Simulation summary

Crystal; Space group; Functional; Film extinction coefficient at 365 nm; n_film(365 nm)
Ca₃Mn₂O₉W; #14; r2SCAN+U with the gap of HSE06, with independent particles; 0.44; 2.10
BiCa₆O₈; #225; r2SCAN, with independent particles; 0.18; 1.95
Co₃PtTe₈; #12; r2SCAN+rVV10, with independent particles; 2.45; 2.17
Zr2Se; Pnnm; r2SCAN, with independent particles; 2.54; 2.45